First-principles data

With r2SCAN+DMFT at 600 K with a fixed double counting, paramagnetic, with an assumed rate for phonons, we obtain for Cr2Te3 (space group P-31c) (remark: sensitive to the assumed scattering) a DMFT Seebeck coefficient at 600 K of 14.3 uV/K.